DFT results

DFT (PBEsol) predicts that TaNb₄VN₆ (P6̄) has a unit cell volume (12 atoms) of 130.3 Å³.
EAM (force field) predicts that PtCuAl₄ (I422) has a unit cell volume of 194.3 Å³ and a number of formula units Z of 2.